Simulation summary

DFT (r2SCAN) gives Al8 Rh4 Ti3 in Fm3̄m, #225 a unit-cell volume of 1769 Å³ and a number of formula units Z of 8. DFT (PBE) predicts that BiSbO4 in P-4m2 has a unit-cell volume (6 atoms) of 79.74 Å³. DFT (PBE) gives Al1 B4 W2 in Immm, #71 a unit-cell volume (Z = 2) of 134.3 Å³. DFT (PBEsol) predicts that Cl3 Y3 Zn1 in Pm3̄m, #221 has a unit-cell volume of 169.3 Å³ and a number of atoms in the cell of 7. r2SCAN+rVV10 predicts that As3 Cu1 O8 in C2/m, #12 has a unit-cell volume of 297.4 Å³, a number of atoms in the cell of 24 and a volume per atom of 12.39 Å³. DFT (PBE) gives Ca1 Mg1 Nb2 P4 in P4/mmm, #123 a unit-cell volume (Z = 1) of 144.1 Å³. r2SCAN+rVV10 predicts that Ba4Ge2Te5Se3 in P1 has a unit-cell volume of 487.5 Å³ and a number of formula units Z of 1. MACE-MPA-0 (machine-learned potential) predicts that B1 P1 Se4 in I4̄, #82 has a unit-cell volume of 298.2 Å³ and a number of formula units Z of 2. MACE-MPA-0 (machine-learned potential) gives Mg1 Rh5 in P6̄2m, #189 a unit-cell volume (6 atoms) of 85.98 Å³. PET-OMat-S (machine-learned potential) predicts that Cu2 S3 Si1 in Imm2, #44 has a unit-cell volume of 213.9 Å³ and a number of atoms in the cell of 12. SevenNet-l3i5 (machine-learned potential) predicts that S2 Te1 Y2 in Immm, #71 has a unit-cell volume of 306.6 Å³ and a number of atoms in the cell of 10. r2SCAN+D4 gives beta-tetraphosphorus pentasulfide a unit-cell volume (Z = 2) of 417.8 Å³ and a volume per atom of 23.21 Å³. r2SCAN+rVV10 predicts that Na2AgHgCl6 in P21/c has a unit-cell volume of 474.2 Å³ and a number of formula units Z of 2. DFT (r2SCAN) predicts that Al2 N4 Sc3 in P3̄m1, #164 has a unit-cell volume (Z = 1) of 102.3 Å³. DFT (PBE) predicts that Ni1 Pt1 in Pnma, #62 has a unit-cell volume of 107.9 Å³ and a number of atoms in the cell of 8. PBEsol+D3 gives Al1 Ga1 S1 Te2 in Cc, #9 a unit-cell volume (20 atoms) of 542.5 Å³. DFT (PBEsol) gives scheelite-type bismuth orthoarsenate a unit-cell volume (24 atoms) of 302.4 Å³ and a volume per atom of 12.60 Å³. DFT (r2SCAN) predicts that Co1 Te1 Ti1 in F4̄3m, #216 has a unit-cell volume (12 atoms) of 203.5 Å³. PET-MAD-S 1.6 (machine-learned potential) predicts that Ca1 Sn1 Sr1 in Pnma, #62 has a unit-cell volume (Z = 4) of 420.7 Å³. hybrid DFT (HSE06) gives Ge2 In1 K1 O6 in C2/c, #15 a unit-cell volume (40 atoms) of 540.1 Å³. hybrid DFT (HSE06) gives Ga1 Rh3 S6 in P2₁, #4 a unit-cell volume (Z = 2) of 318.6 Å³. DFT (r2SCAN) predicts that dilanthanum trisulfide in R3̄c, #167 has a unit-cell volume (hexagonal axes) of 891.5 Å³, a number of atoms in the cell of 30 and a volume per atom of 29.72 Å³. BLYP predicts that spinel zinc thiochromite in Fd3̄m, #227 has a unit-cell volume of 1062 Å³ and a number of formula units Z of 8. DFT (PBEsol) predicts that Ru1 V2 in P3̄m1, #164 has a unit-cell volume (Z = 1) of 38.99 Å³. DFT (r2SCAN) predicts that Ag1 In4 Li1 Si2 Sr2 in Amm2, #38 has a unit-cell volume (20 atoms) of 481.7 Å³. revPBE predicts that cubic barium difluoride in Fm3̄m, #225 has a unit-cell volume of 253.8 Å³ and a number of formula units Z of 4. DFT (r2SCAN) gives Mo1 N4 Ru2 V1 in P3̄m1, #164 a unit-cell volume (Z = 1) of 77.35 Å³ and a volume per atom of 9.669 Å³. r2SCAN+D3(BJ) predicts that C₁₂H₁₄N₄O₆Cd in P1̄, #2 has a unit-cell volume (37 atoms) of 355.6 Å³ and a volume per atom of 9.612 Å³. hybrid DFT (HSE06) predicts that La1 Pt4 Si4 Th1 in Cmmm, #65 has a unit-cell volume (20 atoms) of 360.0 Å³. DFT (r2SCAN) gives Al2 Ga2 O8 Sn1 in C2/m, #12 a unit-cell volume of 284.7 Å³ and a number of atoms in the cell of 26. DFT (r2SCAN) predicts that GaV2O4 in I41/amd has a unit-cell volume of 292.0 Å³ and a number of formula units Z of 4. DFT (PBEsol) predicts that NaCl-type yttrium monoarsenide has a unit-cell volume (Z = 4) of 189.7 Å³ and a volume per atom of 23.71 Å³.